Calculated properties

- Ag3NbSe4 (P-43m): r²SCAN cell volume 238.9 Å³, number of formula units Z 1
- CsSCN (Pnma): HSE06+D3 cell volume (Z = 4) 409.0 Å³
- luzonite AlGa3As4: PET-OMat-S (machine-learned potential) cell volume 190.0 Å³, number of formula units Z 1
- RuIr7 (Fm-3m): PET-OMAD-S (machine-learned potential) cell volume (Z = 4) 446.3 Å³, volume per atom 13.95 Å³
- LiTl2SnBr5 (Cmc21): r2SCAN+rVV10 cell volume 1109 Å³, number of formula units Z 4
- LiBaLaS3 (Pnma): r²SCAN cell volume (24 atoms) 583.2 Å³
- MgGeSe3 (R-3): r²SCAN cell volume (hexagonal axes) 675.9 Å³, number of formula units Z 6, volume per atom 22.53 Å³
- TiNbTa4C6 (C2/m): PET-OMAD-S (machine-learned potential) cell volume 258.9 Å³, number of atoms in the cell 24, volume per atom 10.79 Å³
- Sc2TiSi (Pbcm): r²SCAN cell volume 1282 Å³, number of formula units Z 16
- MnNi4P (Pmn21): r²SCAN cell volume (Z = 2) 134.8 Å³
- PbSb2Te4 (I-4m2): GGA-PBEsol cell volume 488.4 Å³, number of formula units Z 2
- cubic K3Bi: r2SCAN+D3(BJ) cell volume (Z = 4) 611.9 Å³
- SnSb2Se2Te2 (R3m): rVV10 cell volume (hexagonal axes) 657.7 Å³, number of formula units Z 3, volume per atom 31.32 Å³
- NaHSe (P21/m): GGA-PBEsol cell volume 113.0 Å³, number of atoms in the cell 6
- Hf2ZrTiN4 (Cm): PET-MAD-S 1.6 (machine-learned potential) cell volume 180.6 Å³, number of formula units Z 2
- Ga2AlInO6 (R3): SevenNet-l3i5 (machine-learned potential) cell volume (hexagonal axes) 312.1 Å³, number of atoms in the cell 30